Computed values

compound & symmetry & method & formation energy [eV/atom] \\
\hline
BaPtF & R$\bar{3}$m & r2SCAN & -2.46 \\
Hf$_{4}$GeP & P4/mcc & r2SCAN & -0.89 \\
V$_{2}$RhPtH & P4/mmm & r2SCAN & -0.47 \\
Li$_{4}$Ce$_{3}$PaSe$_{8}$ & R$\bar{3}$m & r2SCAN & -1.81 \\